{"compound": "hexagonal As2Hf6Pt", "space_group": "P-62m, no. 189", "method": "r²SCAN", "D(E_F) [per eV per atom]": 0.53}
{"compound": "Ca17Mg11Al", "space_group": "Cm", "method": "r²SCAN", "E_f [eV/atom]": -0.04}
{"compound": "monoclinic yttrium oxide hydroxide (YO(OH))", "space_group": "P21/m, no. 11", "system": "(001)-oriented surface, terminated by O over H", "method": "r²SCAN", "outward relaxation of surface O atoms relative to the slab center [Å]": 0.01}
{"compound": "Sc4Ni5Si", "space_group": "P4/m", "system": "(211) surface", "method": "RPBE", "remark": "on (211), next to Ni and Sc", "dissociative adsorption barrier of gas-phase N2 (RPBE) [eV]": 0.13, "RPBE activation energy for N2* dissociation [eV]": 0.46, "RPBE energy of N2 fragments coadsorbed on neighboring sites [eV]": -2.05}
{"compound": "trigonal Al2Ga3N6Tl", "space_group": "P3m1, no. 156", "method": "SevenNet-0 (machine-learned potential)", "second-order elastic constant C44 [GPa]": 60.53, "Poisson's ratio (Voigt–Reuss–Hill average)": 0.302, "polycrystalline longitudinal sound velocity [km/s]": 6.434, "polycrystalline shear wave velocity [km/s]": 3.427, "θ_D from elastic constants [K]": 494.2}
{"compound": "Sr4Ni3O9", "space_group": "P321", "method": "r2SCAN+U", "remark": "without LO-TO splitting", "highest Γ-point phonon frequency [cm⁻¹]": 674}
{"compound": "AgTe", "space_group": "Pnma", "method": "r2SCAN+rVV10", "remark": "has imaginary modes; without LO-TO splitting", "highest Γ-point phonon frequency [cm⁻¹]": 154}
{"compound": "YNpCl6", "space_group": "C2", "method": "r2SCAN+rVV10", "electron effective mass along [010] [m_0]": 17, "m_e* at 9° from [10−1] [m_0]": 21, "m_e* at 15° from [101] [m_0]": 47}
{"compound": "monoclinic CdF6K3", "space_group": "P21/c, no. 14", "method": "r²SCAN", "shortest Cd–F bond length [Å]": 2.12, "shortest K–F bond length [Å]": 2.54}
{"compound": "Aurivillius-phase Bi2O9W2", "space_group": "Pbcn, no. 60", "system": "neutral V_W center, under tungsten-rich conditions", "method": "r²SCAN", "net moment change [Bohr magnetons]": 0.0}
{"compound": "orthorhombic Al9NbTa2", "space_group": "Fmmm, no. 69", "method": "MACE-MPA-0 (machine-learned potential)", "minimum optical phonon frequency ω_min at the Γ point (imaginary modes negative) [cm⁻¹]": 89.50}
{"compound": "cubic Ta(110) grown on hexagonal Mg(10-10), fit 3", "method": "r2SCAN+rVV10", "ideal work of separation [J/m²]": 2.66, "shortest interatomic distance across the interface [Å]": 2.86, "contact potential difference (CPD) [eV]": 1.30}
{"compound": "monoclinic BaCaCu8P4", "space_group": "C2/m, no. 12", "method": "r²SCAN", "cell volume per atom [Å^3/atom]": 16.4}
{"compound": "SrMg2WN4", "space_group": "Pmn21", "system": "holes", "method": "HSE06 + SOC", "thermoelectric power (TEP) at 300 K with doping of 1e+18 per cubic centimetre [μV/K]": 680, "thermoelectric power (TEP) at 300 K with doping of 1e+19 per cubic centimetre [μV/K]": 482, "thermoelectric power (TEP) at 300 K with doping of 1e+20 per cubic centimetre [μV/K]": 291, "thermoelectric power (TEP) at 300 K with doping of 1e+21 per cubic centimetre [μV/K]": 137}
{"compound": "CsNa2CuS2", "space_group": "I4mm", "system": "neutral S vacancy (site 2 of 2), 30-atom cell", "method": "r²SCAN", "mean outward relaxation of the nearest neighbours around the defect [Å]": -0.716, "maximum atomic displacement in the host lattice [Å]": 0.716}
{"compound": "Ti3P-type SiTa3", "system": "isolated Te impurity", "method": "r²SCAN", "enthalpy of solution of Te substituting for Si [eV]": 0.52, "heat of solution of tellurium on the silicon sublattice at the solubility limit [eV]": 1.38, "Te_Si defect relaxation volume ΔV_rel [Å³]": 8.9}
{"compound": "CuAu(101) on a LaOCl(001) substrate", "method": "r2SCAN+rVV10 with HSE06 band edges", "n-type barrier height [eV]": 2.21}
{"compound": "orthorhombic HfMoP4Ta2", "space_group": "Pmm2, no. 25", "method": "GGA-PBEsol", "minimum optical phonon frequency ω_min at the Γ point (imaginary modes negative) [cm⁻¹]": 98.66}
{"compound": "Na6CdGe2", "space_group": "C2/m", "method": "r²SCAN", "interband contribution to ε_2 at 0.5 eV": 1.7, "interband contribution to ε_2 at 0.75 eV": 4.6, "interband contribution to ε_2 at 1 eV": 9.0, "interband contribution to ε_2 at 1.25 eV": 18, "interband contribution to ε_2 at 1.5 eV": 30, "interband contribution to ε_2 at 2 eV": 18}
{"compound": "Ho6Co2Al", "space_group": "Immm", "system": "(011) surface, ending in half a plane of Al over Ho", "method": "r²SCAN", "E_surf [J/m²]": 1.24}
{"compound": "TaPt2Cu", "space_group": "Pmmm", "method": "SCAN", "density of states within about 0.2 eV of the Fermi energy [states/eV per atom]": 0.419, "mean Fermi velocity ⟨v_F⟩ [10⁵ m/s]": 6.532}
{"compound": "hexagonal MoNi7", "space_group": "P-6m2, no. 187", "system": "neutral V_Ni center (site 3 of 3), 24-atom supercell, Mo-rich conditions", "method": "mBEEF", "remark": "doubtful: it includes the strain energy of another functional's geometry", "ΔE_f [eV]": 1.74}
{"compound": "tetragonal CaHfRh", "space_group": "P4/nmm, no. 129", "method": "r²SCAN", "wavelength of the dip in R(λ) [nm]": 520, "dip reflectance [%]": 38}
{"compound": "monoclinic stannous selenide (SnSe)", "space_group": "P21/m, no. 11", "method": "r2SCAN+rVV10", "stiffness matrix element C11 [GPa]": 33.7, "stiffness matrix element C12 [GPa]": 33.2, "stiffness matrix element C13 [GPa]": 18.5, "stiffness matrix element C22 [GPa]": 77.1, "stiffness matrix element C23 [GPa]": 8.2, "stiffness matrix element C33 [GPa]": 61.1}
{"compound": "triclinic GeH2K3NO3", "space_group": "P-1, no. 2", "method": "r²SCAN", "VB1–VB2 splitting [eV]": 0.00}
{"compound": "a-Ti0.51Ta0.24Te0.25O2.12", "method": "r2SCAN+rVV10", "remark": "a learned potential made the glass", "optical dielectric constant": 5.01, "static dielectric constant κ": 27.5}
{"compound": "triclinic Br8Li2PuSn", "space_group": "P-1, no. 2", "method": "r2SCAN+rVV10", "E_hull [meV/atom]": 80, "atomisation energy per atom [eV/atom]": 3.27, "crystallographic density D_x [g cm⁻³]": 4.57, "ΔH_f (incl. SOC) [eV/atom]": -1.412}
{"compound": "tetragonal AuCu6Pt", "space_group": "P4/mmm, no. 123", "method": "r²SCAN", "color coordinate L*": 84, "CIE a*": 2, "CIE 1976 b* coordinate": 6, "CIELAB chroma C*": 6}
{"compound": "orthorhombic Cr5FeRh6", "space_group": "Immm, no. 71", "method": "r²SCAN", "unscreened plasma frequency [eV]": 3.83, "Fermi velocity v_F (rms) [×10⁵ m/s]": 2.73, "interconnect figure of merit ρλ [×10⁻¹⁶ Ω m²]": 10.4, "lowest plasma frequency ω_p [eV]": 3.69, "largest intraband plasma frequency [eV]": 4.01, "resistivity × MFP along the best axis [×10⁻¹⁶ Ω m²]": 9.20}
{"compound": "Lu3MgCo7Ga", "space_group": "R3m", "method": "r²SCAN", "E_f [eV/atom]": -0.23}
{"compound": "monoclinic Br5Cs2Rb3", "space_group": "C2/m, no. 12", "system": "Sr_Rb center, on the 2a site, fractional coordinates 0, 0, 0", "method": "r2SCAN+rVV10 with HSE06 band edges", "(+/0) donor level above the valence band [eV]": 4.99, "donor ionization energy (+/0) [eV]": 0.21}
{"compound": "Bi2O2Te", "space_group": "I4/mmm", "system": "+4.5% shear strain between [100] and [001]", "method": "HSE", "mean nearest-neighbour (NN) spacing [Å]": 2.506, "shortest Te–neighbor distance in the first coordination shell [Å]": 3.330, "maximum first-shell Te–neighbour separation r_max [Å]": 4.400}